Computed values

tetragonal Co2Pd3Zn4 [No. 129] by r2SCAN+DMFT at 600 K with a fixed double counting → DMFT magnetic-ion character of the band-edge states (lesser of the two edge values, 0 if there is no gap or a broad band defines it) 0.00 %
orthorhombic MnCo3Ga12 [No. 38], double counting: fixed, bands: pbesol, kelvin: 600 by PBEsol+DMFT at 600 K with a fixed double counting → DMFT magnetic-ion character of the band-edge states (lesser of the two edge values, 0 if there is no gap or a broad band defines it) 0.00 %
BaCoN [Cmcm], double counting: following, bands: pbesol, kelvin: 600 by PBEsol+DMFT at 600 K → DMFT magnetic-ion character of the band-edge states (lesser of the two edge values, 0 if there is no gap or a broad band defines it) 0.00 %
monoclinic KTiTe2 [No. 13], double counting: fixed, bands: r2scan, kelvin: 600 by r2SCAN+DMFT at 600 K with a fixed double counting → DMFT magnetic-ion character of the band-edge states (lesser of the two edge values, 0 if there is no gap or a broad band defines it) 0.00 %
monoclinic CaTb3Mn4O12 [No. 6], j: 1.0, double counting: fixed, bands: r2scan, kelvin: 600 by r2SCAN+DMFT at 600 K with J = 1 eV and a fixed double counting (remark: 4f levels left out) → DMFT magnetic-ion character of the band-edge states (lesser of the two edge values, 0 if there is no gap or a broad band defines it) 0.00 %
ThTcSi [P4/nmm] by PBEsol+DMFT at 600 K with a fixed double counting → DMFT magnetic-ion character of the band-edge states (lesser of the two edge values, 0 if there is no gap or a broad band defines it) 0.00 %
monoclinic Nb5CrC5 [No. 8], double counting: fixed, bands: pbesol, kelvin: 600 by PBEsol+DMFT at 600 K with a fixed double counting → DMFT magnetic-ion character of the band-edge states (lesser of the two edge values, 0 if there is no gap or a broad band defines it) 0.00 %
monoclinic MnS2 [No. 11], double counting: fixed, bands: r2scan, kelvin: 600 by r2SCAN+DMFT at 600 K with a fixed double counting → DMFT magnetic-ion character of the band-edge states (lesser of the two edge values, 0 if there is no gap or a broad band defines it) 0.00 %
tetragonal BaCo2N2 [No. 140], double counting: fixed, bands: pbesol, kelvin: 600 by PBEsol+DMFT at 600 K with a fixed double counting → DMFT magnetic-ion character of the band-edge states (lesser of the two edge values, 0 if there is no gap or a broad band defines it) 0.00 %
monoclinic NiFe5B16N16S6 [No. 5], double counting: fixed, bands: r2scan, kelvin: 600 by r2SCAN+DMFT at 600 K with a fixed double counting → DMFT magnetic-ion character of the band-edge states (lesser of the two edge values, 0 if there is no gap or a broad band defines it) 0.00 %
tetragonal Fe9BeAl17 [No. 107] by r2SCAN+DMFT at 600 K with a fixed double counting → DMFT magnetic-ion character of the band-edge states (lesser of the two edge values, 0 if there is no gap or a broad band defines it) 0.00 %
tetragonal BaNb4O6 [No. 123] by PBEsol+DMFT at 600 K with a fixed double counting → DMFT magnetic-ion character of the band-edge states (lesser of the two edge values, 0 if there is no gap or a broad band defines it) 0.00 %
TmFeRh2 [Fm-3m], double counting: fixed, bands: pbesol, kelvin: 600 by PBEsol+DMFT at 600 K with a fixed double counting (remark: 4f levels left out; 4f moments left out) → DMFT magnetic-ion character of the band-edge states (lesser of the two edge values, 0 if there is no gap or a broad band defines it) 0.00 %, DMFT average long-lived local moment per Fe atom 3.00 Bohr magnetons
orthorhombic Mn5Ga3Ge2 [No. 63] by PBEsol+DMFT at 600 K with a fixed double counting → DMFT magnetic-ion character of the band-edge states (lesser of the two edge values, 0 if there is no gap or a broad band defines it) 0.00 %, DMFT average long-lived local moment per Mn atom 2.66 Bohr magnetons
orthorhombic AlVBO4 [No. 62], double counting: following, bands: pbesol, kelvin: 600 by PBEsol+DMFT at 600 K → DMFT magnetic-ion character of the band-edge states (lesser of the two edge values, 0 if there is no gap or a broad band defines it) 85 %
rhombohedral Ti5VCrBi [No. 160] by PBEsol+DMFT at 600 K with a fixed double counting → DMFT magnetic-ion character of the band-edge states (lesser of the two edge values, 0 if there is no gap or a broad band defines it) 0.00 %